When FeGeOS (No. 19) is calculated with r2SCAN, the energy above the ground-state hull is 167 meV atom⁻¹, the energy of cohesion is 4.37 eV per atom and the density ρ is 4.10 g cm⁻³.
When Br4CuLi2 (No. 12) is calculated with r2SCAN+U, the energy above the ground-state hull is 21 meV atom⁻¹ and the density ρ is 4.07 g cm⁻³.
When CoC4O4·6H2O (No. 14) is calculated with r2SCAN+U+rVV10, the energy above the ground-state hull is 121 meV atom⁻¹ and the density ρ is 2.03 g cm⁻³.
We ran r2SCAN on Ra2GdAmO6 (Fm-3m) and found that its energy above the ground-state hull is 0.0 meV atom⁻¹, its energy of cohesion is 5.73 eV per atom, its density ρ is 9.23 g cm⁻³ and its E_form (SOC) is -3.158 eV per atom.